{"compound": "tetragonal ordered Hf₀.₅Zr₀.₅Ag", "space_group": "P4mm, tetragonal", "system": "(110)-oriented surface, film thickness 4.8 Å", "method": "GGA-PBEsol", "D(E) averaged from about 0.2 eV below to about 0.2 eV above EF [states/eV per atom]": 1.168}
{"compound": "monoclinic La₆Ir₃Pt", "space_group": "P2₁/m, monoclinic", "method": "r²SCAN", "density of states at the Fermi level with spin-orbit coupling [per eV per atom]": 0.65, "cohesive energy with SOC [eV per atom]": 5.54}
{"compound": "monoclinic MgZr₄O₉", "space_group": "C2/m, monoclinic", "method": "r²SCAN", "G-modulus [GPa]": 75.2, "Young's modulus of elasticity [GPa]": 197, "transverse contraction ratio": 0.31, "volumetric mass density [g/cm^3]": 5.36, "B [GPa]": 169, "universal elastic anisotropy index": 0.67}
{"compound": "Na4CdP2", "space_group": "R-3m", "system": "at 300 K", "method": "r2SCAN+rVV10", "κL along a [W/(m·K)]": 2.6, "κL along b [W/(m·K)]": 2.6, "κL along c [W/(m·K)]": 2.3}
{"compound": "Y3Mg2Pd3", "space_group": "P63/mcm", "method": "r²SCAN", "mean imaginary dielectric constant ε₂ due to interband transitions at wavelengths of 800 to 2500 nm": 47}
{"compound": "triclinic Cd₄Hg₂S₄TeSe", "space_group": "P1, triclinic", "system": "+4.5% (001) biaxial strain", "method": "Stillinger-Weber (force field)", "remark": "without LO-TO splitting", "highest phonon wavenumber at q = 0 (without LO–TO splitting) [cm^-1]": 340}
{"compound": "Sr3NbAs4", "space_group": "Pnma", "method": "HSE", "calculated bandgap energy [eV]": 0.0}
{"compound": "C12H20N10O6Zn", "space_group": "P-1", "method": "r2SCAN+rVV10", "convex hull distance ΔE_hull [meV/atom]": 194, "cohesive energy of the solid [eV per atom]": 4.55, "volumetric mass density [g/cm^3]": 1.70}
{"compound": "cubic V₄N", "space_group": "Pm3̄m, cubic", "system": "+1% (110) biaxial strain", "method": "r²SCAN", "volumetric mass density [g/cm^3]": 6.090, "average nearest-neighbour interatomic distance [Å]": 2.097, "smallest first-neighbour distance of vanadium [Å]": 1.940, "longest V bond length in the first coordination shell [Å]": 2.792, "strain component in the direction normal to (110) [%]": -2.535}
{"compound": "rhombohedral RbGdTe₂", "space_group": "R3̄m, rhombohedral", "method": "r2SCAN+rVV10", "mean atomic volume [Å³/atom]": 37}
{"compound": "Rb2Bi", "space_group": "Pnma", "method": "r²SCAN", "B0 [GPa]": 11}
{"compound": "trigonal Rb₃AgMo₂O₈", "space_group": "P3̄m1, trigonal", "method": "r²SCAN", "electron effective mass m* [m₀]": 5.90}